First-principles data

With r²SCAN+rVV10 with HSE06 band edges, we obtain for a missing Be atom (v(Be)) in tetragonal Zn3BeTe4 (space group I-42m) (optimal growth conditions for forming the defect) an E_f(q = +2, E_F = E_VBM) of 2.22 eV, an E_f(q = 0, E_F = E_VBM) of 1.83 eV, an E_f(q = -1, E_F = E_VBM) of 2.02 eV and an E_f(q = -2, E_F = E_VBM) of 2.60 eV.

With r²SCAN with HSE06 band edges, we obtain for Y on Ca's site in CaAu2O4 (space group I41/a) (in equilibrium with the phases into which the crystal would decompose) (remark: further charges may be stable) an E_f(q = +1, E_F = E_VBM) of -1.43 eV.

With r²SCAN with HSE06 band edges, we obtain for interstitial H (H(i)) in monoclinic YScO2Se (space group P2_1/m) (optimal growth conditions for forming the defect) an E_f(q = +1, E_F = E_VBM) of 0.19 eV, an E_f(q = 0, E_F = E_VBM) of 2.60 eV and an E_f(q = -1, E_F = E_VBM) of 3.53 eV.

With r²SCAN with HSE06 band edges, we obtain for an Y atom occupying a Cd lattice site (Y(Cd)) in monteponite (cadmium monoxide) (optimal growth conditions for forming the defect) (remark: further charges may be stable; Its formation energy is below zero at every Fermi level, so either the crystal takes up this defect in bulk, or a competing phase that would limit it isn't listed) an E_f(q = +1, E_F = E_VBM) of -2.00 eV.

Calculations on interstitial O (O(i)) in tetragonal strontium zirconium trioxide (optimal growth conditions for forming the defect) with r²SCAN with HSE06 band edges (remark: further charges may be stable; The perfect crystal gains by a distortion that a defect or a carrier set off in another calculation, so it is probably unstable at 0 K, and these numbers are for the undistorted form) yield an E_f(q = +1, E_F = E_VBM) of 1.70 eV, an E_f(q = 0, E_F = E_VBM) of 1.77 eV, an E_f(q = -1, E_F = E_VBM) of 4.21 eV and an E_f(q = -2, E_F = E_VBM) of 6.53 eV.

Calculations on a missing O atom (v(O)) in tetragonal lanthanum orthoarsenate (LaAsO4) (space group I4_1/a) (optimal growth conditions for forming the defect) with r²SCAN with HSE06 band edges (remark: further charges may be stable) yield an E_f(q = +2, E_F = E_VBM) of -4.25 eV, an E_f(q = +1, E_F = E_VBM) of -1.30 eV and an E_f(q = 0, E_F = E_VBM) of 0.67 eV.

Calculations on In on Cd's site in Cu2CdSnS4 (space group Pmn21) (in the growth that favours it most) with r²SCAN with HSE06 band edges yield an E_f(q = +1, E_F = E_VBM) of -0.34 eV and an E_f(q = 0, E_F = E_VBM) of 0.78 eV.

Calculations on a C atom occupying an O lattice site (C(O)) in monoclinic tritin tetraoxide (Sn3O4) (space group P2_1/c) (Wyckoff site 4e at 0.23, 0.68, 0.5, growth conditions giving the lowest defect formation energy) with r²SCAN+rVV10 with HSE06 band edges yield an E_f(q = +4, E_F = E_VBM) of 3.18 eV, an E_f(q = +3, E_F = E_VBM) of 3.57 eV, an E_f(q = +2, E_F = E_VBM) of 3.75 eV, an E_f(q = +1, E_F = E_VBM) of 4.05 eV, an E_f(q = -1, E_F = E_VBM) of 5.33 eV and an E_f(q = -2, E_F = E_VBM) of 7.45 eV.